| crystal | symmetry | theory | result |
|---|---|---|---|
| Ti2VNi2Al5 | P4/mbm | r²SCAN | volume of the conventional unit cell (Z = 2) 289.0 Å³ |
| AuZn5 | P2_1/m | r2SCAN+D3(BJ) | volume of the conventional unit cell (Z = 2) 173.9 Å³ |
| Cs2ZnCl2F2 | I4/mmm | r2SCAN+rVV10 | unit cell volume 337.7 Å³; number of formula units Z 2 |
| ordered Cd0.25Mg0.75O | Cm | GGA-PBE | cell volume V 213.4 Å³; number of atoms in the cell 16 |
| TbNb2N4 | Cmcm | r²SCAN | unit cell volume (Z = 4) 329.6 Å³; volume per atom 11.77 Å³ |
| PdNiAu2Sn6 | P2_1/c | r2SCAN+rVV10 | cell volume V (Z = 2) 430.2 Å³; volume per atom 21.51 Å³ |
| RuGa3 | P4_2/mnm | PET-OMAD-S (machine-learned potential) | cell volume (Z = 4) 277.2 Å³ |
| Ca3AlN3 | Pnma | r²SCAN | cell volume V (28 atoms) 397.3 Å³; volume per atom 14.19 Å³ |
| CoIn3 | P4_2/mnm | GGA-PBEsol | cell volume 321.0 Å³; number of formula units Z 4 |
| AlB3Sb4 | P-43m | GGA-PBEsol | unit cell volume (Z = 1) 165.3 Å³ |
| Cu3ScSe3 | R-3 | r²SCAN | unit cell volume (hexagonal axes) 775.7 Å³; number of formula units Z 6 |
| K2Ni3Te4 | R-3m | r²SCAN | volume of the conventional unit cell (hexagonal axes) 804.9 Å³; number of formula units Z 3 |
| Sr2CaGaN3 | P4/mmm | GGA-PBEsol | cell volume V (7 atoms) 125.3 Å³ |
| Pt2RuNiSi4 | Pm | r²SCAN | unit-cell volume 111.7 Å³; number of formula units Z 1 |
| Fe3Ni17Ge4 | P-62m | r²SCAN | conventional cell volume 266.2 Å³; number of atoms in the cell 24 |
| Pd2In3 | P-3m1 | r²SCAN | unit cell volume (5 atoms) 100.2 Å³ |
| Pb2MgMoO6 | R3 | r²SCAN | unit-cell volume (hexagonal axes) 382.5 Å³; number of formula units Z 3 |
| CsSnH | Ama2 | BEEF-vdW | unit cell volume 441.5 Å³; number of formula units Z 4; volume per atom 36.80 Å³ |
| Y2Sc5AlN8 | P4/mmm | r²SCAN | cell volume V 191.1 Å³; number of atoms in the cell 16 |
| HfZr5C3O2 | Cm | MACE-MPA-0 (machine-learned potential) | cell volume 303.5 Å³; number of atoms in the cell 22 |
| Sr2Zn2GeSn | P-6m2 | PET-OMat-S (machine-learned potential) | unit cell volume (6 atoms) 161.8 Å³; volume per atom 26.96 Å³ |
| RbKCu4Si2 | P-6m2 | r²SCAN | cell volume 178.2 Å³; number of formula units Z 1 |
| MgB2SnO6 | R-3 | PW91 | volume of the unit cell (hexagonal axes, 30 atoms) 297.0 Å³; volume per atom 9.899 Å³ |
| Ca6HfS8 | Fm-3m | GGA-PBEsol | unit-cell volume 1399 Å³; number of formula units Z 4 |
| CaMgSbH | P4/nmm | r²SCAN | cell volume (Z = 2) 168.6 Å³ |
| BaSr2CaHf2Ti2O12 | R3m | MACE-MPA-0 (machine-learned potential) | volume of the unit cell (hexagonal axes) 807.0 Å³; number of atoms in the cell 60 |
| WTi3O8 | C2/m | MACE-MPA-0 (machine-learned potential) | conventional cell volume (24 atoms) 267.4 Å³; volume per atom 11.14 Å³ |
| tiemannite (mercury selenide) | - | GGA-PBE | unit cell volume 245.8 Å³; number of atoms in the cell 8; volume per atom 30.73 Å³ |
| TiNbAl | P6_3/mmc | MS2 | unit cell volume (6 atoms) 99.53 Å³; volume per atom 16.59 Å³ |
| Ti2O2N | P-3m1 | r²SCAN | volume of the conventional unit cell (5 atoms) 54.10 Å³ |
| Al4Se4BrClI2 | P1 | r2SCAN+D3(BJ)-ATM | volume of the conventional unit cell 366.9 Å³; number of atoms in the cell 12 |
| Cs2Cu3NiF10 | C2/m | r2SCAN+U | unit cell volume 501.8 Å³; number of formula units Z 2 |